DFT results

When Sn7Si [P-43m, cubic] is calculated with GFN1-xTB (tight binding), the volume of the conventional unit cell is 259.9 Å³, the number of atoms in the cell is 8 and the volume per atom is 32.48 Å³.

We ran GGA-PBEsol on TaRh6Pt5 [Cmmm, orthorhombic] and found that its unit-cell volume (Z = 2) is 345.1 Å³.